Crystal, Space group, Method, Remark, Result
NaLiCuW2O8, P1, DFT (PBE), -, unit cell volume 156.4 Å³; number of formula units Z 1
PdSb4, Ccce, r²SCAN+rVV10, -, unit cell volume 499.7 Å³; number of formula units Z 4
CdSnF6, R-3, DFT (LDA), doubtful: it relaxed to a cell whose proportions differ from the given one's by over 8%, "unit cell volume (hexagonal axes, 24 atoms) 318.9 Å³; volume per atom 13.29 Å³"
InAgHf2, P4/mmm, DFT (r2SCAN), -, unit cell volume 81.07 Å³; number of formula units Z 1
KCsBr2, R-3m, DFT (PBE), -, unit cell volume (hexagonal axes) 525.6 Å³; number of atoms in the cell 12
ScInZnSe3, P21/m, DFT (PBEsol), -, unit cell volume (12 atoms) 293.7 Å³
ReInO4, I4_1/a, DFT (r2SCAN), -, unit cell volume 420.5 Å³; number of atoms in the cell 24; volume per atom 17.52 Å³
TiTe3, P2_1/m, vdW-DF3-opt2, -, unit cell volume (8 atoms) 213.5 Å³; volume per atom 26.69 Å³
ZnNaAsO4, I-4, DFT (r2SCAN), -, unit cell volume (Z = 2) 200.0 Å³
Zn2MgSeO6, C2/c, DFT (r2SCAN), -, unit cell volume 423.2 Å³; number of atoms in the cell 40
NaMg4As3O12, I-42d, DFT (r2SCAN), -, unit cell volume 888.8 Å³; number of atoms in the cell 80
CdNa2SiS4, I-4, HSEsol, -, unit cell volume (Z = 2) 378.7 Å³
Hg3Tm, P6_3/mmc, DFT (r2SCAN), -, unit cell volume (Z = 2) 181.5 Å³
SnS2, I-42d, WC, -, unit cell volume 329.5 Å³; number of formula units Z 4
Pt8SeS7, P1, hybrid DFT (HSE06), -, unit cell volume (16 atoms) 277.3 Å³; volume per atom 17.33 Å³
MoNbTa4, Amm2, DFT (r2SCAN), -, unit cell volume (Z = 2) 211.2 Å³; volume per atom 17.60 Å³
CaCo3ZnAl, P2/m, r²SCAN+rVV10, -, unit cell volume (6 atoms) 90.24 Å³
BeCdSSe, Pmc21, DFT (PBEsol), -, unit cell volume (Z = 2) 162.5 Å³
AuAlS2, I-42d, PET-MAD-S 1.6 (machine-learned potential), -, unit cell volume 334.0 Å³; number of formula units Z 4
Co2FeMoP2, P-62m, DFT (PBE), -, unit cell volume 208.0 Å³; number of atoms in the cell 18
CoPb2PoO6, P-1, r²SCAN+U, -, unit cell volume 136.7 Å³; number of formula units Z 1
AlLaSe2, P2_1, PBE0, -, unit cell volume (Z = 2) 198.8 Å³
spinel MnCr2S4, Fd-3m, DFT (r2SCAN), -, unit cell volume 1032 Å³; number of atoms in the cell 56; volume per atom 18.42 Å³
InAlW2O8, Cm, DFT (r2SCAN), -, unit cell volume (24 atoms) 260.7 Å³
AlNi2V, P4/mmm, HISS, -, unit cell volume (4 atoms) 46.02 Å³
Cd2BaPAs, P4mm, DFT (PBEsol), -, unit cell volume (Z = 1) 145.7 Å³
Al2ScGaN4, I-4m2, DFT (PBEsol), -, unit cell volume (16 atoms) 150.7 Å³
CaKAt3, P6_3/mmc, DFT (PBEsol), -, unit cell volume (10 atoms) 465.2 Å³; volume per atom 46.52 Å³
PtHfS2Te2, Pm, rev-vdW-DF2, -, unit cell volume 144.1 Å³; number of formula units Z 1; volume per atom 24.02 Å³
Ge3SiO8, P2/m, MACE-MPA-0 (machine-learned potential), -, unit cell volume 111.5 Å³; number of formula units Z 1
SnNb4B2As, P-6m2, DFT (r2SCAN), -, unit cell volume (Z = 1) 125.5 Å³
Ti2BiTlO6, I4mm, DFT (r2SCAN), -, unit cell volume 280.6 Å³; number of atoms in the cell 20